crystal; symmetry; functional; resistivity times mean free path along worst axis [×10⁻¹⁶ Ω m²]
VRhIr; Cmcm; r2SCAN; 13.7
Ti6VSb; Amm2; r2SCAN; 58.5
In4SrGe2; No. 65; r2SCAN; 17.4
Ga2Ag9Ca3; No. 71; r2SCAN; 25.9